## NiGeS (space group Pca2₁)
r2SCAN meta-GGA results
energy above hull: 11 meV/atom
cohesive energy: 4.24 eV/atom
density: 6.11 g/cm³

## TiGeO₄ (space group Cmmm), Ge monovacancy
r2SCAN with HSE06 band edges results
unpaired electrons (charge +1): 1
unpaired electrons (charge 0): 0.00
unpaired electrons (charge -4): 0.00